First-principles data

We ran PBEsol on Fe2Co3Ga in P-3m1 and found that its unit cell volume is 133.3 Å³ and its number of atoms in the cell is 12.
We ran r²SCAN+D4 on Ge$_{3}$As$_{2}$Te$_{3}$ in R3m, no. 160 and found that its unit cell volume (hexagonal axes) is 628.3 Å³, its number of atoms in the cell is 24 and its volume per atom is 26.18 Å³.
We ran LDA on ZrO2 in P42/nmc and found that its unit cell volume (6 atoms) is 64.60 Å³.
We ran r²SCAN+U on AgCoPaO$_{4}$ in Imma, no. 74 and found that its unit cell volume is 394.0 Å³ and its number of atoms in the cell is 28.
We ran HSE06 on La$_{2}$Ir$_{4}$GaPb$_{3}$ in P$\bar{4}$m2, no. 115 and found that its unit cell volume is 221.0 Å³, its number of formula units Z is 1 and its volume per atom is 22.10 Å³.
We ran r²SCAN+rVV10 on K2NiCl6 in Fm-3m and found that its unit cell volume (Z = 4) is 853.2 Å³.
When Cs$_{4}$Ca$_{4}$AsPSb$_{2}$ in Aem2, no. 39 is calculated with PET-OMAD-S (machine-learned potential), the unit cell volume is 1836 Å³ and the number of formula units Z is 4.
We ran SevenNet-0 (machine-learned potential) on Al₂SeSTe in Cc, no. 9 and found that its unit cell volume (Z = 4) is 565.4 Å³.
When TiMoP in P-62m is calculated with r2SCAN, the unit cell volume is 128.4 Å³, the number of formula units Z is 3 and the volume per atom is 14.27 Å³.
We ran PET-OMAD-S (machine-learned potential) on Mg$_{2}$H$_{4}$MoWO$_{10}$ in P1, no. 1 and found that its unit cell volume is 212.6 Å³ and its number of formula units Z is 1.
When CaCl2-type CaBr2 in Pnnm is calculated with PBEsol, the unit cell volume (Z = 2) is 191.5 Å³ and the volume per atom is 31.92 Å³.
When InB$_{3}$N$_{4}$ in P$\bar{6}$m2, no. 187 is calculated with rev-vdW-DF2, the unit cell volume is 96.99 Å³ and the number of formula units Z is 1.